Calculated properties

According to PET-OMAD-S (machine-learned potential), BaSrHfSnO6 (space group F-43m) has a volume of the unit cell of 554.2 Å³ and a number of formula units Z of 4.
At the vdW-DF-C09 level, Al2TeSe (space group R3m) shows a conventional cell volume (hexagonal axes, 12 atoms) of 338.3 Å³ and a volume per atom of 28.19 Å³.
According to rev-vdW-DF2, boron sulfide-I has a conventional cell volume of 780.4 Å³, a number of atoms in the cell of 40 and a volume per atom of 19.51 Å³.
At the PET-OMAD-S (machine-learned potential) level, MgPb2S2Se (space group I4/mmm) shows a volume of the conventional unit cell of 288.7 Å³ and a number of atoms in the cell of 12.
According to PBEsol, ZrCu2In (space group Pmmm) has a cell volume of 65.65 Å³ and a number of atoms in the cell of 4.
At the HSE06 level, dysprosium oxytelluride (space group C2/c) shows a unit cell volume (Z = 4) of 384.2 Å³ and a volume per atom of 19.21 Å³.
According to LAK, Cs2HgSn3S8 (space group P2_12_12_1) has a unit cell volume (56 atoms) of 1814 Å³.
According to r2SCAN+rVV10, CdPoO3 (space group Pna2_1) has a unit-cell volume of 283.0 Å³ and a number of formula units Z of 4.
At the PET-OMat-S (machine-learned potential) level, Ag4CuAuV2Te8 (space group I-4m2) shows a unit cell volume of 1034 Å³ and a number of formula units Z of 2.
According to r²SCAN, Ba3CaTe4 (space group P4/mmm) has a volume of the unit cell (8 atoms) of 331.9 Å³.
According to optB88-vdW, Au2GeS3 (space group Cc) has a unit cell volume of 547.8 Å³ and a number of atoms in the cell of 24.
According to r2SCAN+rVV10, LiSc3O4 (space group Pm-3m) has a conventional cell volume of 82.24 Å³, a number of formula units Z of 1 and a volume per atom of 10.28 Å³.
According to r2SCAN+rVV10, RbPrTe4 (space group P4/nbm) has a unit-cell volume of 439.6 Å³, a number of formula units Z of 2 and a volume per atom of 36.63 Å³.
According to PBEsol, Pb5SSe4 (space group Immm) has a cell volume V of 557.6 Å³ and a number of formula units Z of 2.
At the PBEsol level, Ti3V3Pb2O (space group P1) shows a cell volume V of 136.2 Å³ and a number of atoms in the cell of 9.
According to r²SCAN, Na2LiTl2Br5 (space group C2/m) has a unit-cell volume (Z = 2) of 597.6 Å³ and a volume per atom of 29.88 Å³.
According to GFN1-xTB (tight binding), Ge2C (space group I-4m2) has a unit cell volume of 193.6 Å³, a number of formula units Z of 4 and a volume per atom of 16.13 Å³.
According to PBEsol, YHoN2 (space group P4/mmm) has a volume of the conventional unit cell of 56.36 Å³ and a number of atoms in the cell of 4.
According to PET-MAD-S 1.6 (machine-learned potential), NaCu4Sb2 (space group R-3m) has a unit cell volume (hexagonal axes, 21 atoms) of 394.2 Å³ and a volume per atom of 18.77 Å³.
According to MACE-MPA-0 (machine-learned potential), MoRh2 (space group I4/mmm) has a conventional cell volume (6 atoms) of 88.32 Å³.
According to BLYP, antifluorite lithium sulfide has a unit cell volume (12 atoms) of 191.4 Å³.
At the PET-OMat-S (machine-learned potential) level, Ag2SiTe3 (space group C2/c) shows a unit cell volume of 783.9 Å³ and a number of atoms in the cell of 24.
At the r2SCAN+rVV10 level, K2PbTe2 (space group C2/c) shows a volume of the unit cell of 846.0 Å³ and a number of formula units Z of 4.
According to r²SCAN, MgTi2CN2 (space group P-3m1) has a cell volume (Z = 1) of 59.40 Å³.
According to SevenNet-0+D3(BJ) (machine-learned potential), Ba2MgF6 (space group P-3m1) has a volume of the conventional unit cell (9 atoms) of 132.1 Å³ and a volume per atom of 14.67 Å³.
At the rev-vdW-DF2 level, MoVP2Br2 (space group P-6m2) shows a conventional cell volume (6 atoms) of 111.2 Å³.
At the HSE06 level, Sr3SnH2 (space group Cmcm) shows a cell volume V (Z = 4) of 651.5 Å³.
At the MACE-MPA-0 (machine-learned potential) level, Ag4OS (space group P-43m) shows a unit-cell volume (6 atoms) of 135.3 Å³.
According to PBE+D3, Ga3Al2N2Sb3 (space group Imm2) has a unit-cell volume of 414.5 Å³ and a number of atoms in the cell of 20.
At the LDA level, Na2SnH5F (space group I4mm) shows a conventional cell volume of 202.9 Å³ and a number of formula units Z of 2.
According to PET-OMAD-S (machine-learned potential), HfTi2VSi4 (space group Pmm2) has a unit cell volume of 118.3 Å³ and a number of formula units Z of 1.
According to r²SCAN, Ta7Mo (space group Cmmm) has a conventional cell volume of 283.2 Å³ and a number of atoms in the cell of 16.